First-principles data

Crystal & Symmetry & Functional & Result \\
\hline
NiPd2Sb6 & P-31m & DFT (r2SCAN) & interband ε2 at 3 eV 16; interband ε2 at 5 eV 4.9 \\
ZrNbRuC & P-6m2 & DFT-PBEsol & softest optical mode frequency at q = 0 (negative if unstable) 48.46 1/cm \\